First-principles data

With DFT-HSE06, we obtain for the yttrium bismuth oxide Y<sub>2</sub>BiO<sub>2</sub> [#139] an energy of formation of -2.85 eV/atom.
With DFT-r2SCAN, we obtain for Rh<sub>2</sub>MoIn intermetallic [#123] a shear modulus of 105 GPa, a Young's modulus of 270 GPa, a Poisson ratio of 0.29, a density of 11.2 g/cm³, a hydrostatic bulk modulus of 215 GPa and a universal anisotropy index of 0.31.
Calculations on the InGaP<sub>2</sub> (110)/Ba interface with DFT-r2SCAN yield an interface energy of -1.80 J/m².
Calculations on Ba3La8CuF32 [Cm] with DFT-PBEsol yield a volume of 15.5 Å³/atom.
With DFT-r2SCAN, we obtain for La<sub>2</sub>PtCu<sub>3</sub>Sn<sub>4</sub> intermetallic [#115] an interband ε2 (0.5 eV) of 75, an interband ε2 (0.75 eV) of 34, an interband ε2 (1 eV) of 23, an interband ε2 (1.25 eV) of 21, an interband ε2 (1.5 eV) of 19 and an interband ε2 (2 eV) of 19.
With r2SCAN+rVV10 with HSE06 band edges, we obtain for a nitrogen atom occupying a tellurium lattice site (N<sub>Te</sub>) in ordered Mg<sub>0.75</sub>Zn<sub>0.25</sub>Te [#215] (remark: further charges may be stable) a transition level above valence band (0/-1) of 0.41 eV and a transition level below conduction band (0/-1) of 2.42 eV.
With r2SCAN+U, we obtain for KMnF3 [I4/mcm] (remark: without LO-TO splitting) a top optical phonon of 507 cm-1.
Calculations on Sr<sub>10</sub>P<sub>6</sub>O<sub>24</sub>S [#147] (temperature: 300 K) with DFT-r2SCAN yield a cubic forces at classical thermal displacements percent of harmonic of 14.
Calculations on the Mo 3d XPS peak of D019 Co<sub>3</sub>Mo [#194] (reference: molybdenum, in space group 229) with DFT-r2SCAN yield a binding energy from the Fermi level of 227.86 eV, a binding energy shift of -0.04 eV, an initial state part of the shift of 0.08 eV and a screening part of the shift of -0.12 eV.
With r2SCAN shifted to the HSE06 gap, we obtain for Na3Mg2SbO6 [C2/m] a refractive index at 589 nm (perpendicular to the ab plane) of 1.70, a refractive index at 589 nm (along b) of 1.74 and a refractive index at 589 nm (along a) of 1.74.
With r2SCAN+U, we obtain for the (01-12) surface of Ba3CoNb2O9 [P-3m1] (ending in half a plane of O over BaNbO) an outer atoms move out from slab middle (O) of 0.38 Å.
With r2SCAN+rVV10, we obtain for the tetragonal NbAs (001)/monoclinic HfO<sub>2</sub> (10-1) interface a shortest distance across of 1.98 Å.
Calculations on Hf<sub>5</sub>Zn intermetallic [#189] with DFT-HSE06 yield an elastic constant C33 of 192.0 GPa, an elastic constant C44 of 64.65 GPa, a Poisson's ratio (Hill average) of 0.246, a longitudinal speed of sound in a polycrystal of 3.910 km/s, a transverse speed of sound in a polycrystal of 2.269 km/s and an elastic Debye temperature of 269.7 K.
Calculations on the barium lanthanum indium sulfide Ba<sub>2</sub>LaInS<sub>5</sub> [#36] with r2SCAN and r2SCAN+rVV10 yield a largest Pockels coefficient of 1.83 pm/V, a largest n3r of 23.1 pm/V and a largest n3r over the permittivity along the field of 1.90 pm/V.
With DFT-HSE06, we obtain for the (101) surface of ZnMo2O7 [P21] (ending in O over O and Mo, from the bulk band edges) a surface electron affinity of 5.06 eV.
Calculations on AgTeO4 [Pca21] with DFT-HSE06 yield a sizes of the largest moments within atomic spheres (Ag) of 0.50 μB.